## monoclinic thallium oxide Tl4O3 [P2_1/m], 2D form, 1L
rev-vdW-DF2 results
cleaving energy: 0.3 J/m2

## tetragonal BiOI [P4/nmm], sheet, 3 layers
PBE+D3(BJ) results
cleaving energy: 0.3 J/m2

## hexagonal BN [P-6m2], 2D form, 3 layers thick
PBEsol results
remark: doubtful: it includes the strain energy of another functional's geometry
cleaving energy: 0.0 J/m2

## trigonal ordered SnSe0.25S1.75 [P3m1], 2D form, 1L
PBE+D3(BJ) results
cleaving energy: 0.3 J/m2

## orthorhombic ordered W0.25Mo0.75O3 [Amm2], 2D form, 1L
LDA results
cleaving energy: 0.5 J/m2

## rhombohedral ZnSiCS [R3m], 2D form, 1L
PBE+D3(BJ) results
cleaving energy: 0.5 J/m2

## orthorhombic Cu2SO4 [Fddd], 2D form, 1L
r2SCAN+D3(BJ) results
cleaving energy: 0.6 J/m2

## Janus SnSSe, 2D form, 3 layers thick
PBE+D3(BJ) results
cleaving energy: 0.4 J/m2

## monoclinic ordered Sn0.5Ge0.5SSe [C2/m], 2D form, 2 layers thick
LDA results
cleaving energy: 0.2 J/m2

## monoclinic W4S3O5 [Cm], 2D form, 2 layers thick
r2SCAN+rVV10 results
cleaving energy: 0.3 J/m2

## orthorhombic lead bromide PbBr2 [Pnma], 2D form, 1L
r2SCAN+rVV10 results
cleaving energy: 0.2 J/m2

## Li3AlGa2S6 [C2], sheet, 3 layers
PBE+D3 results
remark: doubtful: it includes the strain energy of another functional's geometry
cleaving energy: 0.3 J/m2

## Sn4Se3S5 [Cm], sheet, 1 layer
PBE+D3 results
cleaving energy: 0.4 J/m2

## W2S3Se [P2/m], sheet, 1 layer
PBE+D3(BJ) results
cleaving energy: 0.6 J/m2

## hexagonal MoPI [P6_3mc], 2D form, 4 layers thick
PBE+D3(BJ) results
cleaving energy: 1.3 J/m2

## monoclinic cadmium nickel chloride CdNiCl4 [C2/m], 2D form, 1L
rVV10 results
cleaving energy: 0.3 J/m2

## monoclinic BiSbSeTe2 [P2/m], 2D form, 2 layers thick
PBE+D3(BJ) results
cleaving energy: 0.4 J/m2

## hexagonal BiTeCl [P6_3mc], 2D form, 2 layers thick
PBE+D3(BJ) results
cleaving energy: 0.3 J/m2

## trigonal Ge2Sb2Se5 [P-3m1], 2D form, 1L
rev-vdW-DF2 results
cleaving energy: 0.3 J/m2

## 1T-HfSe2, 2D form, 3 layers thick
PET-OMat-S+D3(BJ) (machine-learned potential) results
cleaving energy: 0.4 J/m2

## rhombohedral niobium sulfide NbS2 [R-3m], 2D form, 2 layers thick
LDA results
cleaving energy: 0.3 J/m2

## monoclinic ordered Bi2S0.5Se1.5Te [C2/m], 2D form, 2 layers thick
PBE+D3(BJ) results
cleaving energy: 0.4 J/m2

## monoclinic Bi4Sb2Te9 [C2/m], 2D form, 1L
PET-MAD-S 1.6+D3(BJ) (machine-learned potential) results
cleaving energy: 0.3 J/m2

## monoclinic Mo3SeS5 [Cm], 2D form, 1L
LDA results
cleaving energy: 0.3 J/m2

## CdSnS2 [R3m], sheet, 3 layers
rev-vdW-DF2 results
cleaving energy: 0.3 J/m2

## monoclinic ordered SnS1.5Se0.5 [Cm], 2D form, 4 layers thick
r2SCAN+D3(BJ) results
cleaving energy: 0.3 J/m2

## orthorhombic ordered WS1.5Te0.5 [Pmn2_1], 2D form, 1L
r2SCAN+D3(BJ) results
cleaving energy: 0.5 J/m2

## monoclinic iron cobalt oxide FeCoO4 [P2/m], 2D form, 1L
optB88-vdW results
cleaving energy: 0.5 J/m2

## skippenite (Bi2Se2Te) [R-3m], sheet, 2 layers
LDA results
cleaving energy: 0.3 J/m2

## C [R-3m], sheet, 1 layer
LDA results
cleaving energy: 0.5 J/m2

## MoSSe [P63mc], sheet, 3 layers
LDA results
cleaving energy: 0.4 J/m2

## monoclinic Bi5SbSeTe8 [Cm], 2D form, 1L
PBE+D3(BJ) results
cleaving energy: 0.4 J/m2